DFT results

Compound & Symmetry & Functional & Result \\
\hline
NiBO3 & R-3 & r2SCAN+rVV10 & unit-cell volume (hexagonal axes) 244.8 Å³; number of formula units Z 6; volume per atom 8.160 Å³ \\
Al2MoF9 & P-3m1 & r2SCAN+U & unit-cell volume (Z = 1) 160.6 Å³ \\
MgZnSSe & R3m & AM05 & unit-cell volume (hexagonal axes) 274.7 Å³; number of formula units Z 3 \\
Ac$_{3}$Ir & R-3m & r2SCAN & unit-cell volume (hexagonal axes, 12 atoms) 489.6 Å³ \\
K$_{5}$CuSb$_{2}$ & R-3m & PET-OMat-S+D3(BJ) (machine-learned potential) & unit-cell volume (hexagonal axes, Z = 3) 825.2 Å³ \\
lithium aluminate (LiAlO$_{2}$) & P4$_{1}$2$_{1}$2 & r2SCAN+rVV10 & unit-cell volume 165.0 Å³; number of formula units Z 4 \\
Ga$_{2}$NP & P3m1 & PET-OMAD-S (machine-learned potential) & unit-cell volume (4 atoms) 61.96 Å³; volume per atom 15.49 Å³ \\
ZrSn2Se6 & P-3m1 & rVV10 & unit-cell volume (Z = 1) 241.0 Å³ \\
Nb$_{2}$MoSiTe$_{6}$ & Pnma & r2SCAN+rVV10 & unit-cell volume 1036 Å³; number of formula units Z 4; volume per atom 25.90 Å³ \\
GaTeF & Pnnm & r2SCAN+rVV10 & unit-cell volume 274.6 Å³; number of formula units Z 4 \\
zinc aluminate (ZnAl$_{2}$O$_{4}$) & Cmcm & PBEsol & unit-cell volume (Z = 4) 242.9 Å³; volume per atom 8.676 Å³ \\
KNa$_{2}$As & R3m & PBEsol & unit-cell volume (hexagonal axes) 377.2 Å³; number of atoms in the cell 12 \\